DFT results

Crystal; Method; Remark; Result
hexagonal Os(10-11)/cubic YbHg(100); r2SCAN+rVV10; -; "work of separation 3.41 J/m²; shortest distance across 2.74 Å; contact potential 2.15 eV"
trigonal TiSe2(0001)/orthorhombic CuSbS2(001); r2SCAN+rVV10; this method failed a lab check: work of separation; work of separation 0.331 J/m²
HfO2(110) (Pca2_1)/cubic ZnTe(110); r2SCAN+rVV10; -; "work of separation 0.72 J/m²; shortest distance across 1.90 Å; interface dipole -1.31 eV"
tetragonal MnIr(112)/cubic Ir2P(110); r2SCAN+rVV10; -; "work of separation 4.34 J/m²; shortest distance across 2.18 Å; contact potential -0.84 eV"
P63/mmc La(0001) on P63/mmc Ti3Al(0001); r2SCAN+rVV10; -; "work of separation 2.61 J/m²; shortest distance across 2.91 Å; contact potential -0.996 eV"
Cmcm CrB(010) on Pm-3m ScAl3(100); r2SCAN+rVV10; -; "work of separation 5.40 J/m²; shortest distance across 2.30 Å; contact potential -0.12 eV"
P4/nmm ZrSiSe(001) on Cmcm SrSn(010); r2SCAN+rVV10; -; "work of separation 0.95 J/m²; shortest distance across 3.00 Å; contact potential 2.83 eV"
tetragonal SnO2(100)/cubic FeSi(100); r2SCAN+rVV10; -; "work of separation 1.80 J/m²; shortest distance across 1.68 Å; interface dipole 1.78 eV"
cubic LiBr(100)/tetragonal CaGeN2(001); r2SCAN+rVV10; -; "work of separation 0.788 J/m²; shortest distance across 1.94 Å; interface dipole 0.574 eV"
orthorhombic YF3(101)/monoclinic NdNbO4(22-1); r2SCAN+rVV10; -; "work of separation 1.51 J/m²; shortest distance across 2.20 Å; interface dipole 0.187 eV"
cubic NaF(100)/cubic CdSe(110); r2SCAN+rVV10; -; "work of separation 0.216 J/m²; shortest distance across 2.39 Å; interface dipole -1.84 eV"
cubic Fe(110)/cubic BP(110), coincidence cell 2; r2SCAN+rVV10; this method failed a lab check: work of separation; work of separation 3.42 J/m²
cubic LiCl(100)/orthorhombic BaZnOS(011); r2SCAN+rVV10; -; "work of separation 0.362 J/m²; shortest distance across 2.52 Å; interface dipole 0.419 eV"
tetragonal ZnSiAs2(100)/cubic Si(110), coincidence cell 3; r2SCAN+rVV10; -; "work of separation 1.56 J/m²; shortest distance across 2.32 Å; interface dipole -0.304 eV"
hexagonal Ti3Al(20-21)/cubic NaBr(110), coincidence cell 3; r2SCAN+rVV10; this method failed a lab check: work of separation; work of separation 0.684 J/m²
tetragonal Sn(101)/cubic LaB6(111); r2SCAN+rVV10; -; "work of separation 0.981 J/m²; shortest distance across 2.41 Å; contact potential 0.167 eV"